Calculated properties

KAgLa2Se4 (Imma)
functional: DFT (r2SCAN)
unit cell volume (Z = 4): 945.3 Å³
volume per atom: 29.54 Å³

YGaN2 (P3m1)
functional: DFT (LDA)
unit cell volume: 57.20 Å³
number of atoms in the cell: 4
volume per atom: 14.30 Å³